Li3Mg5PbSb3 (R3m) by r2SCAN+rVV10 => calculated VBM–CBM gap 0.57 eV
h-BN (P63/mmc), S on N's site by r2SCAN+rVV10 with HSE06 band edges => full width at half maximum of the emission band at 300 K for hole capture at charge 0 0.58 eV
C44H34N2Se6 (P-1) by rVV10 => ρ_calc 1.999 g/cc, mean distance to the closest neighbouring atom 1.230 angstrom, unit-cell edge length a 4.190 angstrom, b lattice parameter 13.62 angstrom, c 16.72 angstrom, mean first-shell distance ⟨R⟩ for the Se site 1.914 angstrom
K3Au3Sb2 (R-3m), O-on-Sb substitution (OSb) by r2SCAN+rVV10 with HSE06 band edges => zero-phonon line (ZPL) for hole capture at q = 0 0.97 eV, Franck–Condon shift for hole capture at charge 0 0.46 eV, PL peak position for radiative hole capture by the 0 charge state 0.51 eV, full width at half maximum of the emission band at 300 K for hole capture at charge 0 0.36 eV
SrY2F8 (C2/m), ε_[001] = -0.5%, uniaxial by rev-vdW-DF2 => calculated minimum direct energy gap 7.106 eV
NaTlCaO3 (P21/m) by r2SCAN + spin-orbit coupling => SOC-induced valence-band spin splitting 0.00 meV, valence-band spin-splitting coefficient α 0.00 eV Å, CB spin splitting 0.00 meV, conduction-band spin-splitting coefficient α 0.00 eV Å
Sr3MgP (Pm-3m) by r2SCAN+rVV10 => n(P 3p) per atom summed over filled states 5.0, centre of gravity of the occupied P 3p states with respect to the top of the valence band -1.96 eV
YWGe3 (P63/mmc), Y 3d5/2 core level by HSE => binding energy EB (EF = 0) 156.51 eV
CdICl2 (P-1) by r2SCAN+rVV10 => first-neighbor distance r(Cd–Cl) 2.58 angstrom, nearest-neighbour spacing d(I–I) 2.69 angstrom
HfTi2InB (P4/mmm) by AM05 => calculated VBM–CBM gap 0.00 eV
BiTeSe (C2/m) by HSE06 + spin-orbit coupling => electrical conductivity divided by relaxation time (undoped, third-best conducting axis, 300 K) 0.0010 ×10¹⁸ per Ω m s, electrical conductivity divided by relaxation time (undoped, third-best conducting axis, 600 K) 0.099 ×10¹⁸ per Ω m s, electrical conductivity divided by relaxation time (undoped, third-best conducting axis, 900 K) 0.61 ×10¹⁸ per Ω m s
Ho4Zn5Ge6 (Cmc21) by r²SCAN => maximum ρλ over the transport axes 209 ×10⁻¹⁶ Ω m²
ordered Hf0.5Zr0.5NiGe2 (P4mm) by MACE-MPA-0 (machine-learned potential) => ΔEf -0.56 eV per atom
Sn2Si3C4Ge (R3m), at 4.5 GPa by r2SCAN+SOC => volume per atom 14.1 Å³ per atom
Ca3Cu2Ga9 (Immm) by r²SCAN => single-crystal elastic constant C44 59.9 GPa, single-crystal elastic constant C55 42.4 GPa
K2SrP4O12 (I-4), (100) slab, terminated by O over half a layer of O, P, 3 O, P and O, from the bulk band edges by r²SCAN => surface ionization potential 9.52 eV